Na$_2$Mg(CO$_3$)$_2$ (R-3, #148) was studied in HSE06+D3, where its elastic constant C33 equals 111 GPa, its elastic constant C44 equals 26.1 GPa and its elastic constant C66 equals 71.2 GPa.
Within DFT (r2SCAN), ScIr$_2$Sn$_2$ (Pmmn, #59) is found to have a volume of 19 Å³/atom.